Computed values

r²SCAN+rVV10 with HSE06 band edges run on Ba₂OSe (space group Pmn2₁), F atom occupying a Se lattice site, growth conditions most conducive to defect formation finished: formation energy with Fermi level at valence band top (charge +1) = -2.31 eV, formation energy with Fermi level at valence band top (charge 0) = 0.43 eV, formation energy with Fermi level at valence band top (charge -1) = 4.29 eV
r²SCAN with HSE06 band edges run on perovskite CaHfS₃, N atom occupying a S lattice site, Wyckoff 4c, x = 0.47, y = 0.25, z = 0.62, in the chemical potential limit that most favors the defect finished: formation energy with Fermi level at valence band top (charge +3) = 1.28 eV, formation energy with Fermi level at valence band top (charge +2) = 1.80 eV, formation energy with Fermi level at valence band top (charge +1) = 2.54 eV, formation energy with Fermi level at valence band top (charge -1) = 2.67 eV